Formula	Symmetry	System	Method	Result
CuPSiZr	P4/nmm	hole carriers	HSE06+SOC	Seebeck coefficient at 300 K (doping 1e+21 per cm³) -12 μV/K
ilmenite CdO3Sn	R-3	hole carriers	r²SCAN+SOC	Seebeck coefficient at 300 K (doping 1e+18 per cm³) 816 μV/K; Seebeck coefficient at 300 K (doping 1e+19 per cm³) 618 μV/K; Seebeck coefficient at 300 K (doping 1e+20 per cm³) 420 μV/K; Seebeck coefficient at 300 K (doping 1e+21 per cm³) 224 μV/K